non-crystalline Ta74Si26 by r2SCAN (remark: a learned potential made the glass; this method failed its lab check) => thermal conductivity at room temperature 4.28 W/(m K), electron thermal conductivity at room temperature 3.81 W/(m K), vibrational thermal conductivity κ_vib (300 K) 0.47 W/(m K)